Computed values

monoclinic BaSrCoO4 (space group #11) was studied in r²SCAN+U, where its Ba 5p orbital occupancy per atom equals 5.9, its barium 5p band centre (filled states only, valence band top at zero) equals -10.83 eV, its Co 3d orbital occupancy per atom equals 6.7, its cobalt 3d band centre (filled states only, valence band top at zero) equals -4.90 eV, its O 2p orbital occupancy per atom equals 5.2 and its oxygen 2p band centre (filled states only, valence band top at zero) equals -1.85 eV.